HfTiON2 (No. 107) was studied in r²SCAN shifted to the HSE06 gap, where its computed absorption onset relative to the band gap equals 0.40 eV, its absorption threshold for vertical transitions at α = 10 μm⁻¹ equals 2.81 eV, its direct absorption coefficient at 589 nm equals 0.00 per μm and its photovoltaic efficiency limit of a 0.5 μm film from direct optical transitions equals 9.6 %.
YCuHfS4 (No. 74) was studied in r²SCAN shifted to the HSE06 gap, where its computed absorption onset relative to the band gap equals 0.14 eV, its absorption threshold for vertical transitions at α = 10 μm⁻¹ equals 2.57 eV, its direct absorption coefficient at 589 nm equals 5.2 per μm and its photovoltaic efficiency limit of a 0.5 μm film from direct optical transitions equals 27.7 %.
Sr4N2IF (No. 166) was studied in r²SCAN shifted to the HSE06 gap, where its computed absorption onset relative to the band gap equals 0.16 eV, its absorption threshold for vertical transitions at α = 10 μm⁻¹ equals 3.10 eV, its direct absorption coefficient at 589 nm equals 0.00 per μm and its photovoltaic efficiency limit of a 0.5 μm film from direct optical transitions equals 7.7 %.
bismuth nickelate (No. 11) was studied in r²SCAN+U shifted to the HSE06 gap, where its computed absorption onset relative to the band gap equals 0.02 eV, its absorption threshold for vertical transitions at α = 10 μm⁻¹ equals 1.60 eV, its direct absorption coefficient at 589 nm equals 13 per μm and its photovoltaic efficiency limit of a 0.5 μm film from direct optical transitions equals 31.5 %.
Within r²SCAN+U shifted to the HSE06 gap, UMoO5 (No. 54) is found to have a computed absorption onset relative to the band gap of 0.13 eV, an absorption threshold for vertical transitions at α = 10 μm⁻¹ of 2.31 eV, a direct absorption coefficient at 589 nm of 0.00 per μm and a photovoltaic efficiency limit of a 0.5 μm film from direct optical transitions of 18.0 %.
C30H24CoN4O14 (No. 2) was studied in r²SCAN+rVV10 shifted to the HSE06 gap, where its computed absorption onset relative to the band gap equals 0.23 eV, its absorption threshold for vertical transitions at α = 10 μm⁻¹ equals 3.26 eV, its direct absorption coefficient at 589 nm equals 0.00 per μm and its photovoltaic efficiency limit of a 0.5 μm film from direct optical transitions equals 5.8 %.
GaIrS (No. 31) was studied in r²SCAN shifted to the HSE06 gap + SOC, where its computed absorption onset relative to the band gap equals 0.20 eV, its absorption threshold for vertical transitions at α = 10 μm⁻¹ equals 1.70 eV, its direct absorption coefficient at 589 nm equals 27 per μm and its photovoltaic efficiency limit of a 0.5 μm film from direct optical transitions equals 26.2 %.
CsTlSnSe2 (No. 12) was studied in r²SCAN+rVV10 shifted to the HSE06 gap, where its computed absorption onset relative to the band gap equals 0.37 eV, its absorption threshold for vertical transitions at α = 10 μm⁻¹ equals 2.91 eV, its direct absorption coefficient at 589 nm equals 3.2 per μm and its photovoltaic efficiency limit of a 0.5 μm film from direct optical transitions equals 21.9 %.
K5SrNbP4 (No. 9) was studied in r²SCAN+rVV10 shifted to the HSE06 gap, where its computed absorption onset relative to the band gap equals 0.12 eV, its absorption threshold for vertical transitions at α = 10 μm⁻¹ equals 2.40 eV, its direct absorption coefficient at 589 nm equals 1.6 per μm and its photovoltaic efficiency limit of a 0.5 μm film from direct optical transitions equals 19.7 %.
Within r²SCAN+rVV10 shifted to the HSE06 gap, Ca6N2Te3 (No. 139) is found to have a computed absorption onset relative to the band gap of 0.16 eV, an absorption threshold for vertical transitions at α = 10 μm⁻¹ of 3.40 eV, a direct absorption coefficient at 589 nm of 0.076 per μm and a photovoltaic efficiency limit of a 0.5 μm film from direct optical transitions of 17.4 %.
NiPdNpO6 (No. 163) was studied in r²SCAN+U shifted to the HSE06 gap, where its computed absorption onset relative to the band gap equals 0.00 eV, its absorption threshold for vertical transitions at α = 10 μm⁻¹ equals 3.10 eV, its direct absorption coefficient at 589 nm equals 0.00 per μm and its photovoltaic efficiency limit of a 0.5 μm film from direct optical transitions equals 11.9 %.
Within r²SCAN+rVV10 shifted to the HSE06 gap, CsBi3S5 (Pnma) is found to have a computed absorption onset relative to the band gap of 0.21 eV, an absorption threshold for vertical transitions at α = 10 μm⁻¹ of 2.58 eV, a direct absorption coefficient at 589 nm of 0.25 per μm and a photovoltaic efficiency limit of a 0.5 μm film from direct optical transitions of 16.6 %.
CaNi4O8 (R-3m) was studied in r²SCAN+U shifted to the HSE06 gap, where its computed absorption onset relative to the band gap equals 0.53 eV, its absorption threshold for vertical transitions at α = 10 μm⁻¹ equals 2.79 eV, its direct absorption coefficient at 589 nm equals 0.37 per μm and its photovoltaic efficiency limit of a 0.5 μm film from direct optical transitions equals 13.6 %.
Pu2VCl8 (C2/m) was studied in r²SCAN+U+rVV10 shifted to the HSE06 gap, where its computed absorption onset relative to the band gap equals 0.03 eV, its absorption threshold for vertical transitions at α = 10 μm⁻¹ equals 4.48 eV, its direct absorption coefficient at 589 nm equals 0.00 per μm and its photovoltaic efficiency limit of a 0.5 μm film from direct optical transitions equals 14.7 %.
Within r²SCAN+rVV10 shifted to the HSE06 gap, Ba6RhAs2Cl3 (C2/m) is found to have a computed absorption onset relative to the band gap of 0.03 eV, an absorption threshold for vertical transitions at α = 10 μm⁻¹ of 2.14 eV, a direct absorption coefficient at 589 nm of 4.9 per μm and a photovoltaic efficiency limit of a 0.5 μm film from direct optical transitions of 21.5 %.
monoclinic silicon arsenide was studied in r²SCAN+rVV10 shifted to the HSE06 gap, where its computed absorption onset relative to the band gap equals 0.60 eV, its absorption threshold for vertical transitions at α = 10 μm⁻¹ equals 2.88 eV, its direct absorption coefficient at 589 nm equals 0.83 per μm and its photovoltaic efficiency limit of a 0.5 μm film from direct optical transitions equals 16.4 %.
Within r²SCAN shifted to the HSE06 gap + SOC, AgBiP2S6 (No. 2) is found to have a computed absorption onset relative to the band gap of 0.34 eV, an absorption threshold for vertical transitions at α = 10 μm⁻¹ of 2.50 eV, a direct absorption coefficient at 589 nm of 2.2 per μm and a photovoltaic efficiency limit of a 0.5 μm film from direct optical transitions of 19.4 %.
Within r²SCAN+rVV10 shifted to the HSE06 gap, BaAg2SnTe3S (No. 1) is found to have a computed absorption onset relative to the band gap of 0.71 eV, an absorption threshold for vertical transitions at α = 10 μm⁻¹ of 2.01 eV, a direct absorption coefficient at 589 nm of 12 per μm and a photovoltaic efficiency limit of a 0.5 μm film from direct optical transitions of 17.7 %.
Na2LiNpCl8 (No. 10) was studied in r²SCAN+rVV10 shifted to the HSE06 gap, where its computed absorption onset relative to the band gap equals 0.08 eV, its absorption threshold for vertical transitions at α = 10 μm⁻¹ equals 1.57 eV, its direct absorption coefficient at 589 nm equals 6.2 per μm and its photovoltaic efficiency limit of a 0.5 μm film from direct optical transitions equals 30.0 %.
Within r²SCAN shifted to the HSE06 gap, yttrium diselenide (No. 14) is found to have a computed absorption onset relative to the band gap of 1.14 eV, an absorption threshold for vertical transitions at α = 10 μm⁻¹ of 1.73 eV and a photovoltaic efficiency limit of a 0.5 μm film from direct optical transitions of 5.5 %.
Within r²SCAN shifted to the HSE06 gap, KAg2AsO4 (No. 121) is found to have a computed absorption onset relative to the band gap of 1.09 eV, an absorption threshold for vertical transitions at α = 10 μm⁻¹ of 4.46 eV, a direct absorption coefficient at 589 nm of 0.00 per μm and a photovoltaic efficiency limit of a 0.5 μm film from direct optical transitions of 3.4 %.
Within r²SCAN shifted to the HSE06 gap, CdRuTeO6 (No. 163) is found to have a computed absorption onset relative to the band gap of 0.05 eV, an absorption threshold for vertical transitions at α = 10 μm⁻¹ of 1.88 eV and a photovoltaic efficiency limit of a 0.5 μm film from direct optical transitions of 24.2 %.
Within r²SCAN shifted to the HSE06 gap, Na4PaU3N8 (R-3m) is found to have a computed absorption onset relative to the band gap of 0.15 eV, an absorption threshold for vertical transitions at α = 10 μm⁻¹ of 4.37 eV, a direct absorption coefficient at 589 nm of 0.00 per μm and a photovoltaic efficiency limit of a 0.5 μm film from direct optical transitions of 7.2 %.
Within r²SCAN shifted to the HSE06 gap, Ce2(CN2)NCl (No. 65) is found to have a computed absorption onset relative to the band gap of 0.11 eV, an absorption threshold for vertical transitions at α = 10 μm⁻¹ of 2.25 eV, a direct absorption coefficient at 589 nm of 0.00 per μm and a photovoltaic efficiency limit of a 0.5 μm film from direct optical transitions of 18.2 %.
Within r²SCAN shifted to the HSE06 gap, Y2MgS4 (Cmc21) is found to have a computed absorption onset relative to the band gap of 0.90 eV, an absorption threshold for vertical transitions at α = 10 μm⁻¹ of 3.85 eV, a direct absorption coefficient at 589 nm of 0.00 per μm and a photovoltaic efficiency limit of a 0.5 μm film from direct optical transitions of 3.5 %.
Within r²SCAN+rVV10 shifted to the HSE06 gap, NaTc2Br8 (No. 2) is found to have a computed absorption onset relative to the band gap of 0.01 eV, an absorption threshold for vertical transitions at α = 10 μm⁻¹ of 1.20 eV, a direct absorption coefficient at 589 nm of 2.5 per μm and a photovoltaic efficiency limit of a 0.5 μm film from direct optical transitions of 29.4 %.
BaMn2P2 (No. 139) was studied in r²SCAN shifted to the HSE06 gap, where its computed absorption onset relative to the band gap equals 0.19 eV, its absorption threshold for vertical transitions at α = 10 μm⁻¹ equals 1.91 eV, its direct absorption coefficient at 589 nm equals 19 per μm and its photovoltaic efficiency limit of a 0.5 μm film from direct optical transitions equals 26.1 %.
TlBr2Cl (Pnna) was studied in r²SCAN+rVV10 shifted to the HSE06 gap, where its computed absorption onset relative to the band gap equals 0.22 eV, its absorption threshold for vertical transitions at α = 10 μm⁻¹ equals 2.88 eV, its direct absorption coefficient at 589 nm equals 0.00 per μm and its photovoltaic efficiency limit of a 0.5 μm film from direct optical transitions equals 13.6 %.
Within r²SCAN+rVV10 shifted to the HSE06 gap, KMgInAs2 (No. 12) is found to have a computed absorption onset relative to the band gap of 0.07 eV, an absorption threshold for vertical transitions at α = 10 μm⁻¹ of 2.56 eV, a direct absorption coefficient at 589 nm of 8.8 per μm and a photovoltaic efficiency limit of a 0.5 μm film from direct optical transitions of 30.7 %.
TlHF3 (No. 15) was studied in r²SCAN shifted to the HSE06 gap, where its computed absorption onset relative to the band gap equals 0.04 eV, its absorption threshold for vertical transitions at α = 10 μm⁻¹ equals 4.19 eV, its direct absorption coefficient at 589 nm equals 0.00 per μm and its photovoltaic efficiency limit of a 0.5 μm film from direct optical transitions equals 7.9 %.
RbBi (P21/c) was studied in r²SCAN+rVV10 shifted to the HSE06 gap, where its computed absorption onset relative to the band gap equals 0.07 eV, its direct absorption coefficient at 589 nm equals 36 per μm and its photovoltaic efficiency limit of a 0.5 μm film from direct optical transitions equals 25.7 %.
CsBiO3 (No. 148) was studied in r²SCAN shifted to the HSE06 gap, where its computed absorption onset relative to the band gap equals 0.28 eV, its absorption threshold for vertical transitions at α = 10 μm⁻¹ equals 3.11 eV, its direct absorption coefficient at 589 nm equals 0.00 per μm and its photovoltaic efficiency limit of a 0.5 μm film from direct optical transitions equals 8.2 %.